We ran r2SCAN on Zn<sub>5</sub>Al<sub>4</sub> [I4/mmm] and found that its optical dielectric constant (real part, 633 nm) is -18 and its imaginary part of the dielectric function at 633 nm is 23.
We ran r2SCAN on CsRe(H<sub>3</sub>PO<sub>4</sub>)(HPO<sub>4</sub>)<sub>2</sub> [P-1] and found that its Re quadrupolar coupling constant C<sub>Q</sub> (absolute value) is 1240 MHz and its maximum rhenium nuclear quadrupole resonance (NQR) frequency is 371 MHz.
We ran r2SCAN on Sr<sub>9</sub>Tl<sub>4</sub>H [I4/m] and found that its density of states at the Fermi level is 0.97 per eV per atom.
We ran r2SCAN on NbMoSi<sub>2</sub>C<sub>4</sub> [P3m1] (at 4 GPa) (remark: without LO-TO splitting) and found that its highest Γ-point phonon frequency is 773 cm-1.
When MgZr<sub>2</sub>C [P6<sub>3</sub>/mmc] is calculated with r2SCAN, the optical dielectric constant (real part, 633 nm) is -2.5 and the imaginary part of the dielectric function at 633 nm is 10.
We ran sX-LDA on ZrSi<sub>3</sub>C<sub>4</sub> [Amm2] (in the unit cell of TiSi<sub>3</sub>C<sub>4</sub>) and found that its calculated direct band gap is 2.143 eV.
We ran r2SCAN on Ca2Ir2O7 [Fd-3m] and found that its shear modulus of elasticity is 89 GPa.
We ran r²SCAN+U+rVV10 on MnHfBr<sub>6</sub> [P-31c] (evaluated at temperature T = 300 K) and found that its phononic part of the thermal conductivity is 1.0 W/m·K, its isotopically pure lattice thermal conductivity is 1.0 W/m·K, its lattice thermal conductivity at a crystallite size of 100 nm is 0.82 W/m·K, its phonon thermal diffusivity is 0.75 mm²/s, its isochoric heat capacity Cv is 1.35 MJ/(m³ K) and its C<sub>v</sub>-weighted anharmonic phonon linewidth as % of frequency is 3.8.
We ran r²SCAN with HSE06 band edges on Al replacing Zr in Ba<sub>6</sub>SrZr(BO<sub>3</sub>)<sub>6</sub> [R-3] (at the chemical potential limit most favorable to the defect) (remark: further charges may be stable) and found that its E<sub>f</sub>(q = -1, E<sub>F</sub> = E<sub>VBM</sub>) is 1.90 eV.
When BaWN<sub>3</sub> [P2<sub>1</sub>/c] is calculated with r2SCAN, the ρ is 7.18 g/cm^3, the energy above the convex hull of competing phases is 39 meV per atom and the cohesive energy (E<sub>coh</sub>) is 5.66 eV/atom.
When Bi<sub>4</sub>SnTe<sub>7</sub> [P-3m1] is calculated with r²SCAN with spin–orbit coupling (remark: The undoped crystal's own electrons and holes change the coefficient by 10 μV/K or more up to 10¹⁹ per cm³ at 300 K, up to 10²⁰ at 600 K and up to 10²⁰ at 900 K, and the second set's often at heavier doping and lower temperature too. Those values, of which some even have their sign reversed, hang on the gap, and on giving electrons and holes the same relaxation time. r2SCAN usually makes a gap too narrow. HSE06 gives these bands a gap of 0.06 eV), the Seebeck coefficient at zero doping and 600 K with 1/τ(E) ∝ DOS(E) is -77 μV K⁻¹ and the Seebeck coefficient at zero doping and 900 K with 1/τ(E) ∝ DOS(E) is -81 μV K⁻¹.
We ran PET-MAD-S 1.6 (machine-learned potential) on Zr<sub>2</sub>W<sub>3</sub>N<sub>5</sub> [P-6m2] and found that its bulk modulus is 257 GPa.
When a defect pair of Se replacing P and a vacant P site in zinc-blende indium phosphide is calculated with r2SCAN, the metastable E(+/2+) - E<sub>VBM</sub> is 0.63 eV.
We ran HSE06 on Ge on Ga's site next to Ge on Ga's site in wurtzite GaN [P63mc] and found that its binding energy for E<sub>F</sub> at the VBM (positive = bound) is -0.51 eV, its binding energy for E<sub>F</sub> at midgap (positive = bound) is -0.51 eV, its binding energy for E<sub>F</sub> at the CBM (positive = bound) is -0.51 eV and its binding energy for neutral defects (positive = bound) is -0.51 eV.
We ran OFR2 on Ta<sub>3</sub>AlC [Cmcm] (remark: doubtful: it includes the strain energy of another functional's geometry) and found that its E<sub>form</sub> is -0.5 eV/atom.
When Ca<sub>3</sub>ZrPd<sub>4</sub> [P4/mmm] is calculated with r2SCAN, the reflectance at 450 nm is 46 %, the reflectance at 550 nm is 58 %, the reflectance at 633 nm is 68 % and the reflectance at 650 nm is 69 %.